Computed values

Crystal  Space group  Theory  Result
Mg-Ir-Ag compound Mg2IrAg2  I4/mmm  DFT-r2SCAN  shear modulus G 46.2 GPa; elastic modulus 120 GPa; negative ratio of transverse to axial strain 0.30; mass density 9.22 g/cc; modulus of hydrostatic compression 98.7 GPa; universal anisotropy factor AU 1.2
Bi2Se4Cl7  P-1  r2SCAN+rVV10  E above hull 4 meV per atom; crystal binding energy relative to isolated atoms 2.74 eV per atom; mass density 4.44 g/cc; formation energy E_f calculated with spin–orbit coupling (SOC) -0.745 eV per atom